Computed values

r2SCAN run on CaZnAs2 (space group P4/nmm) finished: states at the Fermi level per eV per atom of its element (Ca 3d) = 0.21, states at the Fermi level per eV per atom of its element (Zn 3d) = 0.001, states at the Fermi level per eV per atom of its element (As 4s) = 0.015, states at the Fermi level per eV per atom of its element (As 4p) = 0.21
r2SCAN run on Ti4Ru3Pd (space group Pmmm) finished: states at the Fermi level per eV per atom of its element (Ti 3d) = 0.95, states at the Fermi level per eV per atom of its element (Ru 4d) = 0.32, states at the Fermi level per eV per atom of its element (Pd 4d) = 0.73